Computed values

When K$_{3}$MoO$_{7}$P (space group C2/m) is calculated with r²SCAN, the isochoric heat capacity (50 K) is 60 J/(mol K), the isochoric heat capacity (100 K) is 124 J/(mol K), the isochoric heat capacity (200 K) is 188 J/(mol K), the isochoric heat capacity (298 K) is 223 J/(mol K), the isochoric heat capacity (600 K) is 270 J/(mol K) and the isochoric heat capacity (1000 K) is 288 J/(mol K).